When NbCu3Al2 (P6_3/mmc) is calculated with PBEsol, the volume of the conventional unit cell (12 atoms) is 162.6 Å³.
We ran PBEsol on rutile SnO2 and found that its unit-cell volume (6 atoms) is 73.28 Å³.
When 3C-SiC (F-43m) is calculated with Tersoff (force field), the unit cell volume is 78.38 Å³ and the number of formula units Z is 4.
When RhAg3Pd2 (P4/mmm) is calculated with MACE-MPA-0 (machine-learned potential), the volume of the unit cell (Z = 1) is 98.61 Å³ and the volume per atom is 16.43 Å³.
When NbW7 (P4/mmm) is calculated with r2SCAN, the unit-cell volume (8 atoms) is 128.7 Å³.
We ran PBEsol on Ti5Pb3 (P63/mcm) and found that its conventional cell volume (16 atoms) is 311.2 Å³.
We ran MACE-MPA-0 (machine-learned potential) on BaAgCuO2 (C2/c) and found that its unit cell volume (20 atoms) is 365.4 Å³.
We ran r2SCAN on SnP2O6F2 (P-3) and found that its volume of the unit cell (11 atoms) is 152.0 Å³.